Simulation summary

[PBE+D3(BJ)] MoSTe [R3m]: conventional cell volume (hexagonal axes, Z = 3) = 183.2 Å³
[PET-MAD-S 1.6 (machine-learned potential)] gamma-tin difluoride: conventional cell volume = 216.1 Å³, number of formula units Z = 4
[PBEsol] CaMgZn2Al [I-4m2] (remark: doubtful: two programs disagree under PBEsol): conventional cell volume = 202.4 Å³, number of atoms in the cell = 10, volume per atom = 20.24 Å³
[r2SCAN+SOC] LaRuCoAs2 [I-4m2]: conventional cell volume (Z = 2) = 184.3 Å³
[PBE] In2Al4AsPSb4 [P3m1]: conventional cell volume (Z = 1) = 352.0 Å³, volume per atom = 29.34 Å³
[r2SCAN] IrNi3Si8 [R-3m]: conventional cell volume (hexagonal axes) = 489.5 Å³, number of formula units Z = 3
[MS1] RuPdGa2 [P4/mmm]: conventional cell volume = 54.85 Å³, number of formula units Z = 1
[r2SCAN] In3Al2SbAs4 [Cm]: conventional cell volume = 544.5 Å³, number of atoms in the cell = 20